Simulation summary

## MnAg₂GeTe₄ [Pmn2₁, No. 31]
r2SCAN+rVV10 results
electrons per atom (filled shells, Ag 4d): 9.9
band centre from the valence band top (filled shells, Ag 4d): -4.06 eV
electrons per atom (filled shells, Mn 3d): 5.4
band centre from the valence band top (filled shells, Mn 3d): -3.47 eV
electrons per atom (filled shells, Ge 4s): 1.4
band centre from the valence band top (filled shells, Ge 4s): -9.69 eV

## IrCrZnO₆ [P4₂nm, No. 102]
DFT-r2SCAN results
electrons per atom (filled shells, Zn 3d): 9.9
band centre from the Fermi level (filled shells, Zn 3d): -5.17 eV
electrons per atom (filled shells, Cr 3d): 4.0
band centre from the Fermi level (filled shells, Cr 3d): -3.17 eV
electrons per atom (filled shells, Ir 5d): 6.2
band centre from the Fermi level (filled shells, Ir 5d): -4.89 eV

## Hf₃Se₄ [C2/m, No. 12]
DFT-r2SCAN results
electrons per atom (filled shells, Hf 5d): 3.0
electrons per atom (filled shells, Se 4p): 4.5
band centre from the Fermi level (filled shells, Se 4p): -4.53 eV

## FeCaO₃ [Imma, No. 74]
r2SCAN+U results
electrons per atom (filled shells, Fe 3d): 5.6
band centre from the Fermi level (filled shells, Fe 3d): -6.19 eV
electrons per atom (filled shells, O 2p): 5.1
band centre from the Fermi level (filled shells, O 2p): -2.90 eV

## CdKSb [Pnma, No. 62]
r2SCAN+rVV10 results
electrons per atom (filled shells, K 3p): 6.0
band centre from the valence band top (filled shells, K 3p): -14.75 eV
electrons per atom (filled shells, Cd 4d): 10
band centre from the valence band top (filled shells, Cd 4d): -8.94 eV
electrons per atom (filled shells, Sb 5s): 1.8
band centre from the valence band top (filled shells, Sb 5s): -8.94 eV

## Co₆FeMn [Amm2, No. 38]
DFT-r2SCAN results
electrons per atom (filled shells, Mn 3d): 5.8
band centre from the Fermi level (filled shells, Mn 3d): -2.46 eV
electrons per atom (filled shells, Fe 3d): 6.7
band centre from the Fermi level (filled shells, Fe 3d): -3.29 eV
electrons per atom (filled shells, Co 3d): 7.7
band centre from the Fermi level (filled shells, Co 3d): -3.09 eV

## Fe₂Ra₃O₆ [I4/mmm, No. 139]
r2SCAN+U results
electrons per atom (filled shells, Fe 3d): 5.8
band centre from the valence band top (filled shells, Fe 3d): -5.20 eV
electrons per atom (filled shells, O 2p): 5.3
band centre from the valence band top (filled shells, O 2p): -1.74 eV

## Pd4Pt3 [C2/m]
DFT-r2SCAN results
electrons per atom (filled shells, Pd 4d): 9.2
band centre from the Fermi level (filled shells, Pd 4d): -2.59 eV
electrons per atom (filled shells, Pt 5d): 8.9
band centre from the Fermi level (filled shells, Pt 5d): -3.21 eV

## DyRhZn [Pnma]
DFT-r2SCAN results
electrons per atom (filled shells, Dy 5d): 2.2
band centre from the Fermi level (filled shells, Dy 5d): -2.54 eV
electrons per atom (filled shells, Rh 4d): 8.6
band centre from the Fermi level (filled shells, Rh 4d): -2.41 eV
electrons per atom (filled shells, Zn 3d): 9.9
band centre from the Fermi level (filled shells, Zn 3d): -7.28 eV

## CrAl [Fd-3m]
DFT-r2SCAN results
electrons per atom (filled shells, Cr 3d): 5.2
band centre from the valence band top (filled shells, Cr 3d): -1.93 eV
electrons per atom (filled shells, Al 3p): 2.4
band centre from the valence band top (filled shells, Al 3p): -3.70 eV

## Ni₅BaSb₃ [Cmcm, No. 63]
DFT-r2SCAN results
electrons per atom (filled shells, Ba 5p): 6.0
band centre from the Fermi level (filled shells, Ba 5p): -13.62 eV
electrons per atom (filled shells, Ni 3d): 9.0
band centre from the Fermi level (filled shells, Ni 3d): -1.79 eV
electrons per atom (filled shells, Sb 5s): 1.6
band centre from the Fermi level (filled shells, Sb 5s): -10.24 eV

## RhCaSrP [Amm2, No. 38]
DFT-r2SCAN results
electrons per atom (filled shells, Rh 4d): 8.9
band centre from the Fermi level (filled shells, Rh 4d): -2.23 eV
electrons per atom (filled shells, P 3p): 4.4
band centre from the Fermi level (filled shells, P 3p): -3.32 eV

## Ti5NbMn4 [P4/mmm]
DFT-r2SCAN results
electrons per atom (filled shells, Ti 3d): 2.9
band centre from the Fermi level (filled shells, Ti 3d): -1.68 eV
electrons per atom (filled shells, Nb 4d): 4.5
band centre from the Fermi level (filled shells, Nb 4d): -1.62 eV
electrons per atom (filled shells, Mn 3d): 5.9
band centre from the Fermi level (filled shells, Mn 3d): -1.76 eV

## InIrRhZr [F-43m, No. 216]
DFT-r2SCAN results
electrons per atom (filled shells, In 5s): 1.1
band centre from the Fermi level (filled shells, In 5s): -7.11 eV
electrons per atom (filled shells, In 5p): 2.3
band centre from the Fermi level (filled shells, In 5p): -3.96 eV

## TiPbO₃ [P2₁/m, No. 11]
r2SCAN+rVV10 results
electrons per atom (filled shells, O 2p): 4.9
band centre from the valence band top (filled shells, O 2p): -2.51 eV

## La3AgO [Cmcm]
r2SCAN+rVV10 results
electrons per atom (filled shells, La 5d): 2.1
band centre from the Fermi level (filled shells, La 5d): -1.54 eV
electrons per atom (filled shells, La 4f): 0.1
band centre from the Fermi level (filled shells, La 4f): -2.04 eV
electrons per atom (filled shells, Ag 4d): 9.7
band centre from the Fermi level (filled shells, Ag 4d): -5.11 eV

## Sn₂PdRhLa [P4/nmm, No. 129]
DFT-r2SCAN results
electrons per atom (filled shells, La 5d): 2.0
band centre from the Fermi level (filled shells, La 5d): -2.35 eV
electrons per atom (filled shells, La 4f): 0.2
band centre from the Fermi level (filled shells, La 4f): -1.76 eV
electrons per atom (filled shells, Rh 4d): 8.4
band centre from the Fermi level (filled shells, Rh 4d): -2.52 eV

## TiNbZn [C2/m]
DFT-r2SCAN results
electrons per atom (filled shells, Ti 3d): 3.0
band centre from the Fermi level (filled shells, Ti 3d): -1.35 eV
electrons per atom (filled shells, Nb 4d): 4.5
band centre from the Fermi level (filled shells, Nb 4d): -1.85 eV
electrons per atom (filled shells, Zn 3d): 9.9
band centre from the Fermi level (filled shells, Zn 3d): -7.29 eV

## La₃SiN₃Se₂ [R-3, No. 148]
DFT-r2SCAN results
electrons per atom (filled shells, La 5d): 1.5
band centre from the valence band top (filled shells, La 5d): -1.92 eV
electrons per atom (filled shells, La 4f): 0.2
band centre from the valence band top (filled shells, La 4f): -1.00 eV
electrons per atom (filled shells, Si 3p): 1.1
band centre from the valence band top (filled shells, Si 3p): -3.76 eV

## Zn₂Mo₃N [P4₁32, No. 213]
DFT-r2SCAN results
electrons per atom (filled shells, Mo 4d): 5.3
band centre from the Fermi level (filled shells, Mo 4d): -3.12 eV
electrons per atom (filled shells, Zn 3d): 9.9
band centre from the Fermi level (filled shells, Zn 3d): -7.84 eV
electrons per atom (filled shells, N 2p): 4.0
band centre from the Fermi level (filled shells, N 2p): -6.67 eV

## AgLaCaSi₃ [Fmmm, No. 69]
DFT-r2SCAN results
electrons per atom (filled shells, La 5d): 2.3
band centre from the Fermi level (filled shells, La 5d): -2.56 eV
electrons per atom (filled shells, La 4f): 0.2
band centre from the Fermi level (filled shells, La 4f): -2.10 eV
electrons per atom (filled shells, Ag 4d): 9.7
band centre from the Fermi level (filled shells, Ag 4d): -5.96 eV

## Sn₃Pt₄Sr₂Ge [P-4m2, No. 115]
DFT-r2SCAN results
electrons per atom (filled shells, Pt 5d): 9.1
band centre from the Fermi level (filled shells, Pt 5d): -3.46 eV
electrons per atom (filled shells, Sn 5s): 1.5
band centre from the Fermi level (filled shells, Sn 5s): -7.81 eV
electrons per atom (filled shells, Sn 5p): 2.9
band centre from the Fermi level (filled shells, Sn 5p): -3.37 eV

## SnNi₂La₅ [I4/mcm, No. 140]
DFT-r2SCAN results
electrons per atom (filled shells, La 5d): 2.3
band centre from the Fermi level (filled shells, La 5d): -1.60 eV
electrons per atom (filled shells, La 4f): 0.2
band centre from the Fermi level (filled shells, La 4f): -1.27 eV
electrons per atom (filled shells, Ni 3d): 8.8
band centre from the Fermi level (filled shells, Ni 3d): -1.92 eV

## LaAgCsBr₆ [C2, No. 5]
r2SCAN+rVV10 results
electrons per atom (filled shells, Cs 5p): 6.0
band centre from the valence band top (filled shells, Cs 5p): -7.01 eV
electrons per atom (filled shells, Ag 4d): 9.6
band centre from the valence band top (filled shells, Ag 4d): -3.40 eV
electrons per atom (filled shells, La 5d): 1.6
electrons per atom (filled shells, La 4f): 0.2